Compound	Theory	Remark	Calculated insulator band gap [eV]
a-Si₀.₇Ta₀.₃O₁.₈₄N₀.₂ on 4H-SiC	dielectric-dependent PBE0	a learned potential made the glass	6.57
a-SiO₁.₄₅N₀.₃₆ on Si₃Ge	dielectric-dependent PBE0	a learned potential made the glass; this method failed its lab check	7.397
amorphous P2Zn2O7 on 4H-SiC	dielectric-dependent PBE0	a learned potential made the glass	7.562
a-Sr₀.₉Nb₀.₁O₁.₁₅ on GaP	dielectric-dependent PBE0	a learned potential made the glass; this method failed its lab check	4.404
amorphous Al0.9Ta0.1O1.6 on GaN	dielectric-dependent PBE0	a learned potential made the glass	7.16
a-Ta₀.₇Ga₀.₃O₂.₂ on GaN	dielectric-dependent PBE0	a learned potential made the glass	6.054
a-Be₀.₉Ti₀.₁O₁.₁ on 4H-SiC	dielectric-dependent PBE0	a learned potential made the glass	6.680
a-Al₀.₈Si₀.₂O₁.₆ on GaN	dielectric-dependent PBE0	a learned potential made the glass	7.533